1. ScYGeSiO₇ (P1): SevenNet-0 (machine-learned potential) volume of the conventional unit cell (Z = 1) 143.2 Å³
2. MgPdInSn (P3m1): PET-MAD-S 1.6 (machine-learned potential) volume of the conventional unit cell 91.87 Å³, number of atoms in the cell 4
3. GeAs (R3m): r2SCAN+rVV10 volume of the conventional unit cell (hexagonal axes, 12 atoms) 289.4 Å³
4. MgS (R3m): HSE06+D3 volume of the conventional unit cell (hexagonal axes) 654.9 Å³, number of formula units Z 15, volume per atom 21.83 Å³
5. Rb2PdF3Cl (Amm2): HSE06 hybrid DFT volume of the conventional unit cell 329.5 Å³, number of formula units Z 2
6. Al₂ZnNi₃ (P4/mmm): DFT-LDA volume of the conventional unit cell (Z = 1) 67.91 Å³, volume per atom 11.32 Å³
7. IrNi3CuAl5 (P4mm): DFT (PBEsol) volume of the conventional unit cell (10 atoms) 123.2 Å³
8. ordered PbHf₀.₅Ti₀.₅O₃ (P4mm): PW91 volume of the conventional unit cell 137.2 Å³, number of atoms in the cell 10
9. AgLiF₄ (C2/c): r2SCAN meta-GGA volume of the conventional unit cell (24 atoms) 287.8 Å³, volume per atom 11.99 Å³
10. cubic V₄GaSe₈: r2SCAN meta-GGA volume of the conventional unit cell (Z = 4) 1062 Å³
11. SnInAg (P2/m): DFT (PBEsol) volume of the conventional unit cell (Z = 2) 134.8 Å³
12. SnCu₂MgOSe₃ (Cm): r2SCAN meta-GGA volume of the conventional unit cell (16 atoms) 328.9 Å³
13. β′-MoO3 (P21/c): r2SCAN meta-GGA volume of the conventional unit cell 429.1 Å³, number of atoms in the cell 32
14. In₂SnTi₅O₂ (I4/mmm): r2SCAN+D3(BJ) volume of the conventional unit cell 315.2 Å³, number of formula units Z 2
15. RbF₂ (I4/mmm): HSE06 hybrid DFT volume of the conventional unit cell 118.0 Å³, number of formula units Z 2
16. Ti₂PbO₅ (Ima2): r2SCAN meta-GGA volume of the conventional unit cell 414.4 Å³, number of formula units Z 4
17. LuLaO₃ (P2₁/m): r2SCAN meta-GGA volume of the conventional unit cell (10 atoms) 142.9 Å³, volume per atom 14.29 Å³
18. LaCCl (C2/m): r2SCAN meta-GGA volume of the conventional unit cell 288.6 Å³, number of formula units Z 4
19. Mo₄ZrHf (F-43m): MACE-MPA-0 (machine-learned potential) volume of the conventional unit cell 434.4 Å³, number of formula units Z 4, volume per atom 18.10 Å³
20. Co₂Sr₂Si₂C (C2/m): r2SCAN meta-GGA volume of the conventional unit cell 257.3 Å³, number of formula units Z 2
21. ZrScSi₄ (F-43m): DFT (PBEsol) volume of the conventional unit cell (24 atoms) 362.6 Å³
22. YZrZn2 (Fm-3m): rev-vdW-DF2 volume of the conventional unit cell (16 atoms) 321.9 Å³
23. Cr₂WTiC₂ (P4mm): PET-MAD-S 1.6 (machine-learned potential) volume of the conventional unit cell (6 atoms) 64.98 Å³, volume per atom 10.83 Å³
24. VWO₄ (P2/c): DFT (PBEsol) volume of the conventional unit cell (12 atoms) 126.9 Å³
25. CdPt₂Sc (I-4m2): DFT (PBEsol) volume of the conventional unit cell 133.1 Å³, number of formula units Z 2
26. ScKS₂ (P-3m1): PET-MAD-S 1.6+D3(BJ) (machine-learned potential) volume of the conventional unit cell 91.15 Å³, number of formula units Z 1
27. AlRu₇Ti₆ (R-3): r2SCAN meta-GGA volume of the conventional unit cell (hexagonal axes, 42 atoms) 598.5 Å³
28. Nb2NiAl3 (P63/mmc): PET-OMat-S (machine-learned potential) volume of the conventional unit cell 180.1 Å³, number of atoms in the cell 12, volume per atom 15.01 Å³
29. PdPtBr₈ (Imm2): RPBE volume of the conventional unit cell 602.0 Å³, number of atoms in the cell 20, volume per atom 30.10 Å³
30. W2MoGeC4 (P3m1): r2SCAN+rVV10 volume of the conventional unit cell (8 atoms) 100.0 Å³
31. AuRb₂F₅ (P4/mmm): HSE06 hybrid DFT volume of the conventional unit cell 172.8 Å³, number of atoms in the cell 8
32. Bi₃CaBa₆KTe₃ (R3): r2SCAN+rVV10 volume of the conventional unit cell (hexagonal axes) 1722 Å³, number of formula units Z 3